Computed values

r2SCAN+U gives Na2HgNiF6 [P21/c] a unit cell volume of 258.2 Å³ and a number of formula units Z of 2.
rSCAN gives RbIn2TlSe4 (rubidium indium thallium selenide) [#187] a unit-cell volume (8 atoms) of 224.2 Å³.
r2SCAN+rVV10 gives In5AgPo8 [#111] a unit-cell volume (14 atoms) of 525.1 Å³.
GGA-PBEsol predicts that GaAl intermetallic [#166] (remark: doubtful: the k-mesh, or the interpolation on it, may be too coarse) has a unit cell volume (hexagonal axes) of 101.7 Å³, a number of atoms in the cell of 6 and a volume per atom of 16.95 Å³.
r2SCAN+D3(BJ)-ATM predicts that Cs2TeI6 [#225] has a conventional cell volume (Z = 4) of 1629 Å³.
EAM (force field) gives FeCu3Ni3 intermetallic [#160] a conventional cell volume (hexagonal axes) of 239.8 Å³ and a number of formula units Z of 3.
HSE06+D3(BJ) gives TiZr2S3H3Br3 [#8] a volume of the unit cell of 389.3 Å³ and a number of atoms in the cell of 24.
GGA-PBEsol predicts that SnVGe2 (tin vanadium germanide) [#26] has a volume of the conventional unit cell of 158.8 Å³, a number of atoms in the cell of 8 and a volume per atom of 19.85 Å³.